DFT results

According to HSE06, Na2GaAlSi2O8 [P-4] has a theoretical bandgap energy of 6.3 eV.
At the r2SCAN+rVV10 level, VTiMgO₄ [P4₁22, no. 91] shows a theoretical minimum direct band gap of 0.78 eV.
According to PBE, TlLiTe₂ [I4̄2d, no. 122] has a theoretical bandgap energy of 0.7 eV.
At the HSE06@PBE level, ZrHfSrBaO₆ [P2/m, no. 10] (at p = 6 GPa) shows a theoretical smallest direct gap of 5.396 eV.